Computed values

r2SCAN run on SrZn₂GaAl (I4mm, #107) finished: energy above hull = 42 meV/atom, cohesive energy = 2.57 eV/atom, states at Fermi level = 0.33 per eV per atom, unenhanced Sommerfeld coefficient = 3.85 mJ/(mol K²), density = 5.10 g/cm³